DFT results

* tetragonal ScTi4Rh5 [P4/mmm]: r²SCAN energy above the ground-state hull 26 meV per atom, cohesive energy of the solid 5.84 eV per atom, total density of states (TDOS) at E_F 1.04 per eV per atom, bare electronic specific heat coefficient γ 24.4 mJ/(mol K²), ρ_calc 8.23 g/cc
* Pd3BBi [Pm-3m]: r²SCAN energy above the ground-state hull 128 meV per atom, cohesive energy of the solid 4.31 eV per atom, total density of states (TDOS) at E_F 0.46 per eV per atom, bare electronic specific heat coefficient γ 5.40 mJ/(mol K²), ρ_calc 11.21 g/cc, DFT+SOC formation energy -0.113 eV per atom
* orthorhombic Mg3Ga2Al [Ibam]: r²SCAN energy above the ground-state hull 25 meV per atom, cohesive energy of the solid 2.51 eV per atom, total density of states (TDOS) at E_F 0.27 per eV per atom, bare electronic specific heat coefficient γ 3.90 mJ/(mol K²), ρ_calc 3.38 g/cc
* orthorhombic MgNi2O3(O2) [Cmcm]: r2SCAN+U energy above the ground-state hull 188 meV per atom, total density of states (TDOS) at E_F 0.14 per eV per atom, bare electronic specific heat coefficient γ 2.56 mJ/(mol K²), ρ_calc 3.49 g/cc
* tetragonal W3RuIr2 [P4/mmm]: r²SCAN energy above the ground-state hull 70 meV per atom, cohesive energy of the solid 7.57 eV per atom, total density of states (TDOS) at E_F 0.58 per eV per atom, bare electronic specific heat coefficient γ 8.22 mJ/(mol K²), ρ_calc 19.34 g/cc, DFT+SOC formation energy -0.155 eV per atom
* tetragonal Hf2PdSi2 [P4/mbm]: r²SCAN energy above the ground-state hull 53 meV per atom, cohesive energy of the solid 6.11 eV per atom, total density of states (TDOS) at E_F 0.35 per eV per atom, bare electronic specific heat coefficient γ 4.10 mJ/(mol K²), ρ_calc 10.51 g/cc, DFT+SOC formation energy -0.876 eV per atom
* ScZrTiIn [P4/nmm]: r²SCAN energy above the ground-state hull 97 meV per atom, cohesive energy of the solid 4.42 eV per atom, total density of states (TDOS) at E_F 0.85 per eV per atom, bare electronic specific heat coefficient γ 8.00 mJ/(mol K²), ρ_calc 5.84 g/cc
* monoclinic La4BiSeS2 [P2/m]: r2SCAN+rVV10 energy above the ground-state hull 44 meV per atom, cohesive energy of the solid 5.62 eV per atom, total density of states (TDOS) at E_F 0.45 per eV per atom, bare electronic specific heat coefficient γ 8.48 mJ/(mol K²), ρ_calc 6.58 g/cc, DFT+SOC formation energy -2.081 eV per atom
* tetragonal BaLa5Se8 [I-4]: r2SCAN+rVV10 energy above the ground-state hull 7 meV per atom, cohesive energy of the solid 5.56 eV per atom, total density of states (TDOS) at E_F 0.65 per eV per atom, bare electronic specific heat coefficient γ 21.6 mJ/(mol K²), ρ_calc 6.34 g/cc
* tetragonal Ba2Au4Ga3Al [P-4m2]: r²SCAN energy above the ground-state hull 31 meV per atom, cohesive energy of the solid 3.61 eV per atom, total density of states (TDOS) at E_F 0.52 per eV per atom, bare electronic specific heat coefficient γ 12.2 mJ/(mol K²), ρ_calc 9.46 g/cc, DFT+SOC formation energy -0.645 eV per atom
* cubic K4TlNp3O12 [Im-3m]: r2SCAN+U energy above the ground-state hull 23 meV per atom, total density of states (TDOS) at E_F 0.02 per eV per atom, bare electronic specific heat coefficient γ 1.2 mJ/(mol K²), ρ_calc 6.60 g/cc
* monoclinic Mg6AuIn3 [P21/m]: r²SCAN energy above the ground-state hull 36 meV per atom, cohesive energy of the solid 2.31 eV per atom, total density of states (TDOS) at E_F 0.35 per eV per atom, bare electronic specific heat coefficient γ 8.2 mJ/(mol K²), ρ_calc 5.30 g/cc, DFT+SOC formation energy -0.226 eV per atom
* Sc8CoIn3 [P63mc]: r²SCAN energy above the ground-state hull 0.0 meV per atom, cohesive energy of the solid 4.10 eV per atom, total density of states (TDOS) at E_F 0.21 per eV per atom, bare electronic specific heat coefficient γ 6.0 mJ/(mol K²), ρ_calc 4.79 g/cc
* orthorhombic K2SrIn7 [Cmcm]: r²SCAN energy above the ground-state hull 0.0 meV per atom, cohesive energy of the solid 2.41 eV per atom, total density of states (TDOS) at E_F 0.24 per eV per atom, bare electronic specific heat coefficient γ 5.7 mJ/(mol K²), ρ_calc 5.33 g/cc
* Sc3ZnN [R-3c]: r²SCAN energy above the ground-state hull 0.0 meV per atom, cohesive energy of the solid 4.78 eV per atom, total density of states (TDOS) at E_F 0.09 per eV per atom, bare electronic specific heat coefficient γ 1.10 mJ/(mol K²), ρ_calc 4.25 g/cc
* hexagonal DyCo3Ga2 [P6/mmm]: r²SCAN energy above the ground-state hull 59 meV per atom, total density of states (TDOS) at E_F 0.56 per eV per atom, bare electronic specific heat coefficient γ 7.86 mJ/(mol K²), ρ_calc 9.01 g/cc, net moment of the non-4f electrons 0.00 μB per formula unit
* hexagonal ThCoGa [P-62m]: r²SCAN energy above the ground-state hull 25 meV per atom, cohesive energy of the solid 4.95 eV per atom, total density of states (TDOS) at E_F 0.66 per eV per atom, bare electronic specific heat coefficient γ 4.68 mJ/(mol K²), ρ_calc 10.77 g/cc, DFT+SOC formation energy -0.460 eV per atom
* L10 FeNi [P4/mmm]: r²SCAN energy above the ground-state hull 0.0 meV per atom, cohesive energy of the solid 4.76 eV per atom, total density of states (TDOS) at E_F 0.61 per eV per atom, bare electronic specific heat coefficient γ 2.86 mJ/(mol K²), ρ_calc 8.52 g/cc [expt.: FeNi (tetrataenite, P4/mmm): density 8.28 g/cm³]
* rhombohedral K4PaPu3S8 [R-3m]: r2SCAN+rVV10 energy above the ground-state hull 2 meV per atom, cohesive energy of the solid 4.82 eV per atom, total density of states (TDOS) at E_F 0.64 per eV per atom, bare electronic specific heat coefficient γ 24.2 mJ/(mol K²), ρ_calc 5.32 g/cc, DFT+SOC formation energy -1.911 eV per atom
* orthorhombic Pd6Cu2Al [Fmmm]: r²SCAN energy above the ground-state hull 0.0 meV per atom, cohesive energy of the solid 4.37 eV per atom, total density of states (TDOS) at E_F 0.39 per eV per atom, bare electronic specific heat coefficient γ 8.37 mJ/(mol K²), ρ_calc 10.5 g/cc
* rhombohedral Sr2Rh3Ir [R-3m]: r²SCAN energy above the ground-state hull 7 meV per atom, cohesive energy of the solid 4.80 eV per atom, total density of states (TDOS) at E_F 0.78 per eV per atom, bare electronic specific heat coefficient γ 11.10 mJ/(mol K²), ρ_calc 9.86 g/cc, DFT+SOC formation energy -0.300 eV per atom
* LaCuIn4 [Cmcm]: r²SCAN energy above the ground-state hull 1 meV per atom, cohesive energy of the solid 3.33 eV per atom, total density of states (TDOS) at E_F 0.32 per eV per atom, bare electronic specific heat coefficient γ 4.56 mJ/(mol K²), ρ_calc 7.71 g/cc
* orthorhombic Nd3Zn11 [Immm]: r²SCAN energy above the ground-state hull 11 meV per atom, total density of states (TDOS) at E_F 0.46 per eV per atom, bare electronic specific heat coefficient γ 15.1 mJ/(mol K²), ρ_calc 7.41 g/cc
* monoclinic RhIrGe4 [C2/c]: r²SCAN energy above the ground-state hull 73 meV per atom, cohesive energy of the solid 4.93 eV per atom, total density of states (TDOS) at E_F 0.39 per eV per atom, bare electronic specific heat coefficient γ 5.58 mJ/(mol K²), ρ_calc 9.46 g/cc, DFT+SOC formation energy -0.242 eV per atom
* monoclinic NiCu2Au8 [C2/m]: r²SCAN energy above the ground-state hull 44 meV per atom, cohesive energy of the solid 3.60 eV per atom, total density of states (TDOS) at E_F 0.37 per eV per atom, bare electronic specific heat coefficient γ 9.5 mJ/(mol K²), ρ_calc 16.74 g/cc, DFT+SOC formation energy 0.008 eV per atom
* monoclinic Ba2SrNbO6 [P21/c]: r²SCAN energy above the ground-state hull 90 meV per atom, cohesive energy of the solid 5.84 eV per atom, total density of states (TDOS) at E_F 0.39 per eV per atom, bare electronic specific heat coefficient γ 9.2 mJ/(mol K²), ρ_calc 5.57 g/cc
* orthorhombic Y7Co2Bi2 [Imm2]: r²SCAN energy above the ground-state hull 96 meV per atom, cohesive energy of the solid 4.29 eV per atom, total density of states (TDOS) at E_F 0.62 per eV per atom, bare electronic specific heat coefficient γ 16.2 mJ/(mol K²), ρ_calc 6.34 g/cc, DFT+SOC formation energy -0.382 eV per atom
* monoclinic Tl2NiPtO6 [C2/m]: r2SCAN+U energy above the ground-state hull 88 meV per atom, total density of states (TDOS) at E_F 0.016 per eV per atom, bare electronic specific heat coefficient γ 0.4 mJ/(mol K²), ρ_calc 10.67 g/cc, DFT+SOC formation energy -0.888 eV per atom
* tetragonal Ca2AgIn5 [I4/mmm]: r²SCAN energy above the ground-state hull 103 meV per atom, cohesive energy of the solid 2.74 eV per atom, total density of states (TDOS) at E_F 0.46 per eV per atom, bare electronic specific heat coefficient γ 8.64 mJ/(mol K²), ρ_calc 6.40 g/cc
* hexagonal MgRh3B2 [P6/mmm]: r²SCAN energy above the ground-state hull 23 meV per atom, cohesive energy of the solid 5.58 eV per atom, total density of states (TDOS) at E_F 0.17 per eV per atom, bare electronic specific heat coefficient γ 2.46 mJ/(mol K²), ρ_calc 7.86 g/cc
* Mn3Al [Pmmm]: r²SCAN energy above the ground-state hull 43 meV per atom, cohesive energy of the solid 3.46 eV per atom, total density of states (TDOS) at E_F 0.46 per eV per atom, bare electronic specific heat coefficient γ 4.36 mJ/(mol K²), ρ_calc 5.73 g/cc
* orthorhombic Ca5YAg6 [Cmmm]: r²SCAN energy above the ground-state hull 27 meV per atom, cohesive energy of the solid 2.93 eV per atom, total density of states (TDOS) at E_F 0.74 per eV per atom, bare electronic specific heat coefficient γ 21.1 mJ/(mol K²), ρ_calc 5.24 g/cc